Calculated properties

GGA-PBE predicts that Ti2TaNbRu4 (Pmmm, #47) has a unit cell volume of 122.2 Å³ and a number of formula units Z of 1.

vdW-DF2 predicts that TaCl4 (C2/m, #12) has a unit cell volume (Z = 4) of 527.8 Å³.